Calculated properties

Task: estimate the DFT (r2SCAN) result for HoPd2Cu2In [P-4m2].
Answer: conventional cell volume 199.2 Å³ and number of atoms in the cell 12

Task: estimate the DFT-PBE result for IrNiGeSi [Pmn2_1].
Answer: conventional cell volume 114.2 Å³ and number of atoms in the cell 8

Task: estimate the DFT-PBE result for SnHfGe2 [R3m].
Answer: conventional cell volume (hexagonal axes, 12 atoms) 354.0 Å³ and volume per atom 29.50 Å³

Task: estimate the PET-OMAD-S (machine-learned potential) result for CsTlO2 [R3m].
Answer: conventional cell volume (hexagonal axes, 12 atoms) 215.8 Å³

Task: estimate the optB88-vdW result for TiSn2Se6 [C2/m].
Answer: conventional cell volume (18 atoms) 468.1 Å³

Task: estimate the DFT (r2SCAN) result for Rb3Bi2Br9 [P1].
Answer: conventional cell volume (Z = 1) 592.1 Å³ and volume per atom 42.29 Å³

Q: What does r²SCAN+rVV10 give for Na2Mn2CuP2Cl [P4/nmm]?
A: The conventional cell volume (16 atoms) is 286.6 Å³.

Q: What does DFT-PBEsol give for TaNb2CN2 [P-6m2]?
A: The conventional cell volume is 65.02 Å³ and the number of formula units Z is 1.

Q: What does DFT (r2SCAN) give for Ba3LaRhO6 [R-3c]?
A: The conventional cell volume (hexagonal axes, 66 atoms) is 1107 Å³.

Q: What does hybrid DFT (HSE06) give for Sr3SbBr3 [Pm-3m]?
A: The conventional cell volume (Z = 1) is 267.2 Å³.

Task: estimate the DFT-PBE result for Bi3Sb5 [R3m].
Answer: conventional cell volume (hexagonal axes) 811.7 Å³, number of formula units Z 3 and volume per atom 33.82 Å³

Q: What does DFT (r2SCAN) give for monoclinic calcium carbide-III?
A: The conventional cell volume is 193.8 Å³ and the number of formula units Z is 4.